When CoIrNi2Si4 (P21/m) is calculated with GFN1-xTB (tight binding) (remark: doubtful: it relaxed to a cell whose proportions differ from the given one's by over 8%), the volume of the unit cell (Z = 2) is 221.1 Å³ and the volume per atom is 13.82 Å³.
We ran PET-OMat-S (machine-learned potential) on FeB-type HfSi (Pnma) and found that its unit cell volume is 137.4 Å³, its number of formula units Z is 4 and its volume per atom is 17.18 Å³.
When BaSrZr2O6 (I-42m, no. 121) is calculated with rigid-ion Morse (force field), the unit-cell volume is 290.4 Å³ and the number of formula units Z is 2.
We ran PET-OMat-S+D3(BJ) (machine-learned potential) on MgZnO2 (Cm, no. 8) and found that its unit cell volume is 192.2 Å³, its number of formula units Z is 4 and its volume per atom is 12.01 Å³.
We ran PBE on SrSi6N8 (Imm2, no. 44) and found that its cell volume (Z = 2) is 360.3 Å³ and its volume per atom is 12.01 Å³.
We ran PBE+D3(BJ) on Ti3SnS8 (P-3m1, no. 164) and found that its unit-cell volume (Z = 1) is 231.4 Å³.
When Ta2W3Re2Ni2 (I4/mmm) is calculated with r2SCAN, the conventional cell volume (Z = 2) is 267.1 Å³.
We ran PBEsol on FePtMn2 (F-43m, no. 216) and found that its unit cell volume is 201.9 Å³ and its number of atoms in the cell is 16.
We ran PBEsol on vacancy-ordered double perovskite Cs2SnCl6 and found that its conventional cell volume is 1108 Å³ and its number of atoms in the cell is 36.
We ran PBEsol on LaSb2 (P4/nmm) and found that its cell volume V (6 atoms) is 175.4 Å³ and its volume per atom is 29.24 Å³.
We ran PBEsol on high quartz (SiO2) and found that its volume of the unit cell is 124.1 Å³, its number of formula units Z is 3 and its volume per atom is 13.79 Å³.
When BaTi30Mo6N39 (P-31m) is calculated with r2SCAN, the unit cell volume (Z = 1) is 785.1 Å³.
When Ca3MgTi4O12 (Pm) is calculated with r2SCAN, the cell volume is 218.9 Å³, the number of atoms in the cell is 20 and the volume per atom is 10.94 Å³.
We ran r2SCAN on Pd14AuSn (Amm2, no. 38) and found that its unit cell volume (Z = 2) is 492.5 Å³.
When TaMoCo6 (P-6m2, no. 187) is calculated with PBE, the unit cell volume is 93.70 Å³ and the number of formula units Z is 1.
We ran PET-OMAD-S (machine-learned potential) on TiNbGe2Si2 (C2, no. 5) and found that its unit-cell volume (Z = 2) is 178.7 Å³.
We ran r2SCAN on Pd8Ge (I4/mmm, no. 139) and found that its unit-cell volume is 266.6 Å³, its number of formula units Z is 2 and its volume per atom is 14.81 Å³.
We ran PBE on CuSnF6 (P-1, no. 2) and found that its unit cell volume (Z = 1) is 117.4 Å³.
When TmBi2O4Cl (P4/mmm, no. 123) is calculated with HSE06, the unit cell volume (Z = 1) is 132.2 Å³.
When BiIrSe2S (Pnma, no. 62) is calculated with r2SCAN+rVV10, the unit cell volume is 437.2 Å³ and the number of formula units Z is 4.
We ran r2SCAN+rVV10 on Ba2Ca2SbAsO (I4mm, no. 107) and found that its cell volume V is 396.5 Å³ and its number of atoms in the cell is 14.
We ran PBEsol on SnCd2HgSe4 (I-4, no. 82) and found that its conventional cell volume is 486.3 Å³, its number of formula units Z is 2 and its volume per atom is 30.39 Å³.
We ran PBE+U on CsMnCl4 (R-3) and found that its conventional cell volume (hexagonal axes) is 1792 Å³ and its number of formula units Z is 9.
When KYbSe2 (P63/mmc, no. 194) is calculated with HSE06, the unit cell volume (Z = 2) is 224.8 Å³ and the volume per atom is 28.10 Å³.
We ran PET-OMAD-S (machine-learned potential) on TiSSe (Pnma) and found that its unit cell volume (12 atoms) is 240.5 Å³.
We ran r2SCAN on K2TaNbO6 (P4/mmm) and found that its volume of the unit cell is 127.3 Å³ and its number of formula units Z is 1.
When GaAl2NSb2 (P3m1) is calculated with WC, the volume of the unit cell is 135.8 Å³ and the number of formula units Z is 1.
We ran r2SCAN on Sr3PO4N (C2/m, no. 12) and found that its unit-cell volume (36 atoms) is 513.4 Å³ and its volume per atom is 14.26 Å³.
When ScCoIr2B2 (Cccm, no. 66) is calculated with PBEsol, the volume of the conventional unit cell is 285.2 Å³, the number of atoms in the cell is 24 and the volume per atom is 11.88 Å³.
We ran HSE06 on Ca4Cu8PbGeAs6 (I-42m, no. 121) and found that its volume of the unit cell is 739.1 Å³, its number of atoms in the cell is 40 and its volume per atom is 18.48 Å³.
We ran LDA on Ca2ZnN2 (I4/mmm) and found that its volume of the conventional unit cell (10 atoms) is 152.4 Å³ and its volume per atom is 15.24 Å³.
We ran PET-OMat-S (machine-learned potential) on KInPI (R3m, no. 160) and found that its unit cell volume (hexagonal axes) is 384.6 Å³, its number of atoms in the cell is 12 and its volume per atom is 32.05 Å³.